Calculated properties

| formula | symmetry | system | method | remark | result |
|---|---|---|---|---|---|
| LaBaNO | #160 | - | PBEsol | doubtful: the cell's symmetry or starting geometry may have kept it from a lower structure | minimum optical phonon frequency ω_min at the Γ point (imaginary modes negative) 52.73 cm^-1 |
| Fe₁₆U₆Si₇ | #225 | - | r²SCAN | - | U 6d orbital occupancy per atom 3.3; occupied U 6d band centre relative to EF -2.75 eV; U 5f orbital occupancy per atom 2.9; occupied U 5f band centre relative to EF -0.90 eV; Fe 3d orbital occupancy per atom 6.7; occupied Fe 3d band centre relative to EF -2.60 eV |
| GaInZnTe₂S₂ | #1 | - | r²SCAN+rVV10 | - | elastic shear modulus 21.0 GPa; elastic modulus 53.6 GPa; ν 0.27; calculated density 4.98 g/cm3; inverse volume compressibility 38.3 GPa; universal anisotropic index 1.5 |
| a-Zr₀.₇₈La₀.₂₂O₁.₈₉ | - | - | r²SCAN+rVV10 | a learned potential made the glass | harmonic vibrational heat capacity per unit mass at 100 K 0.174 J/g·K; harmonic vibrational heat capacity per unit mass at 150 K 0.267 J/g·K; harmonic vibrational heat capacity per unit mass at 200 K 0.337 J/g·K; harmonic vibrational heat capacity per unit mass at 250 K 0.388 J/g·K; harmonic vibrational heat capacity per unit mass at room temperature 0.424 J/g·K; harmonic vibrational heat capacity per unit mass at 400 K 0.469 J/g·K |
| PdAcBr | #164 | - | r²SCAN+rVV10 | - | conduction-band density-of-states effective mass 7.9 m_0; effective conduction band density of states (300 K) 5.5e+20 cm⁻³; E_CB2 − E_CB1 0.22 eV; hole effective mass mp* 0.85 m_0; m*_DOS,h 6.8 m_0; valence band effective density of states Nv at room temperature 4.5e+20 cm⁻³ |
| ZnTe | F-43m | Al on Zn's site next to Cl on Te's site | HSE06 | the host may rearrange around Al_Zn–Cl_Te(0); Al_Zn–Cl_Te can rearrange into a lower defect | binding energy Eb (neutral defects, positive = bound) 1.54 eV |
| IrCaAs | #63 | - | r²SCAN | - | bulk modulus 110 GPa |
| Zr2ON2 | P1 | holes | HSE06 + spin-orbit coupling | - | largest ratio of power factor to scattering time at room temperature 8.4 ×10¹⁰ W/(m K² s); largest ratio of power factor to scattering time at 600 K 13 ×10¹⁰ W/(m K² s); largest ratio of power factor to scattering time at 900 K 14 ×10¹⁰ W/(m K² s) |
| GaInLa₂Te₅ | #36 | - | r²SCAN+rVV10 | - | occupied Te 5p band centre relative to EF -3.17 eV |
| AlGaZn | #216 | - | HSE06 | without LO-TO splitting | maximum zone-center phonon frequency (no LO-TO splitting) 223 cm^-1 |
| AlGaLu₃N₅ | #107 | using the Sc₃GaAlN₅ cell parameters | HSE06 | doubtful | calculated VBM–CBM gap 0.6 eV |
| NiCoSi | #62 | - | r²SCAN + spin-orbit coupling | - | MCA constant 0.25 MJ/m³; magnetic anisotropy ΔE 0.050 meV per magnetic atom; anisotropy field 2.7 T; hardness parameter κ 2.41; theoretical maximum energy product 11 kJ/m³; net spin magnetization 0.23 T |